First-principles data

* Nb7O32Si8V (Cm, no. 8): r²SCAN unit cell volume (Z = 2) 1011 Å³, volume per atom 10.53 Å³
* Ba2Fe3O7 (Cmc2_1, no. 36): r²SCAN unit cell volume (96 atoms) 1835 Å³, volume per atom 19.11 Å³
* As5Ga3In4Sb2 (R3m, no. 160): r²SCAN unit cell volume (hexagonal axes, Z = 3) 1167 Å³
* ZnSnSb2 (I-42d): r²SCAN unit cell volume 504.8 Å³, number of formula units Z 4
* HgPb2SnTe4 (P2/m, no. 10): PBEsol unit cell volume (8 atoms) 249.3 Å³
* AlGaP2 (P-4m2, no. 115): PET-OMat-S (machine-learned potential) unit cell volume (8 atoms) 167.0 Å³
* Cs2Li2O4Pb (P-1, no. 2): r²SCAN unit cell volume 355.3 Å³, number of atoms in the cell 18
* Al10W3Zn5 (P321, no. 150): r²SCAN+rVV10 unit cell volume (Z = 1) 268.9 Å³
* InMnO3 (Pnma, no. 62): PBE unit cell volume (Z = 4) 221.8 Å³
* Zr3TiS8 (P1): PET-OMAD-S (machine-learned potential) unit cell volume 230.5 Å³, number of formula units Z 1
* O6TiZr2 (P2/c, no. 13): r²SCAN unit cell volume (36 atoms) 394.9 Å³
* Br2F11K (I4/mcm, no. 140): r²SCAN unit cell volume 983.4 Å³, number of atoms in the cell 56
* MgPt5Ag2 (I4/mmm): EAM (force field) unit cell volume (Z = 2) 247.4 Å³, volume per atom 15.47 Å³
* Ag3CoNi3Ru (P1, no. 1): r²SCAN (remark: doubtful) unit cell volume (8 atoms) 108.9 Å³, volume per atom 13.62 Å³
* MnCoIr2 (C2/m): r²SCAN unit cell volume 425.0 Å³, number of atoms in the cell 32
* Bi2O5Ti (Cmc2_1, no. 36): r²SCAN unit cell volume (Z = 4) 496.6 Å³
* FeGaO6Ru (P-31c, no. 163): r²SCAN+U unit cell volume 184.1 Å³, number of formula units Z 2, volume per atom 10.23 Å³
* CoRh3S8 (R-3m, no. 166): r²SCAN+rVV10 unit cell volume (hexagonal axes) 628.3 Å³, number of formula units Z 3
* AlNi2Ta2 (P4/mbm, no. 127): MACE-MPA-0 (machine-learned potential) unit cell volume (10 atoms) 146.1 Å³, volume per atom 14.61 Å³
* Al2As4In4NSb (Pm, no. 6): HSE06 unit cell volume (Z = 1) 299.7 Å³
* TlBiSe2 (R-3m): r²SCAN unit cell volume (hexagonal axes) 362.0 Å³, number of formula units Z 3
* Bi2Cu (I4/mcm, no. 140): PBEsol unit cell volume (12 atoms) 279.9 Å³
* Be2TeSe (I-42d): r²SCAN unit cell volume 317.8 Å³, number of formula units Z 4
* CuFrNaPo2 (I-4m2, no. 119): OFR2 unit cell volume (Z = 2) 330.3 Å³
* N3Nb2Ta (P-62m, no. 189): r²SCAN unit cell volume 65.04 Å³, number of atoms in the cell 6
* Cs2Mg2O12RhSb3 (P-1, no. 2): r²SCAN unit cell volume (40 atoms) 637.6 Å³, volume per atom 15.94 Å³
* Fe2SeTe (P4mm): LDA unit cell volume (4 atoms) 73.12 Å³
* SbTe5 (P2/m, no. 10): PBEsol unit cell volume (Z = 1) 187.7 Å³
* Ge3Sn (P-4m2, no. 115): optB88-vdW unit cell volume (4 atoms) 109.1 Å³
* YCo (P21/m): r²SCAN unit cell volume 80.42 Å³, number of formula units Z 2, volume per atom 20.11 Å³
* Al7Mo6 (R-3m, no. 166): SevenNet-0 (machine-learned potential) unit cell volume (hexagonal axes) 594.1 Å³, number of formula units Z 3, volume per atom 15.23 Å³
* CHfNNb (I4_1md, no. 109): PET-MAD-S 1.6 (machine-learned potential) unit cell volume (Z = 4) 184.9 Å³, volume per atom 11.55 Å³